| Compound | Symmetry | System | Functional | Remark | Result |
|---|---|---|---|---|---|
| Sr2ZnP2 (strontium zinc phosphide) | Cmc2_1 | Zn antisite on the Sr site, site 4a at 0 0.03 0, in the growth that favours it most | r2SCAN+rVV10 with HSE06 band edges | - | defect formation energy at the valence band maximum (q = +2) 2.11 eV; defect formation energy at the valence band maximum (q = 0) 1.26 eV; defect formation energy at the valence band maximum (q = -1) 3.10 eV; defect formation energy at the valence band maximum (q = -2) 4.55 eV |
| 2-MnP4 | P-1 | P monovacancy, site 2i at 0.3 0.65 0.42, in the growth that favours it most | r2SCAN with HSE06 band edges | further charges may be stable | defect formation energy at the valence band maximum (q = 0) 2.39 eV; defect formation energy at the valence band maximum (q = -1) 3.46 eV; defect formation energy at the valence band maximum (q = -2) 4.39 eV; defect formation energy at the valence band maximum (q = -3) 5.83 eV |
| SrCa5S6 | C2/m | Cl on S's site, site 8j at 0.24 0.33 0.75, in the growth that favours it most | r2SCAN with HSE06 band edges | further charges may be stable | defect formation energy at the valence band maximum (q = +1) -3.06 eV; defect formation energy at the valence band maximum (q = 0) 0.32 eV |
| Sr4As2O | I4/mmm | interstitial As, in the growth that favours it most | r2SCAN+rVV10 with HSE06 band edges | - | defect formation energy at the valence band maximum (q = +1) 1.26 eV; defect formation energy at the valence band maximum (q = 0) 1.40 eV; defect formation energy at the valence band maximum (q = -1) 1.97 eV; defect formation energy at the valence band maximum (q = -2) 4.35 eV |